When CuZn₂Ga (P4/mmm) is calculated with PET-MAD-S 1.6 (machine-learned potential), the formation energy is 0.00 eV per atom.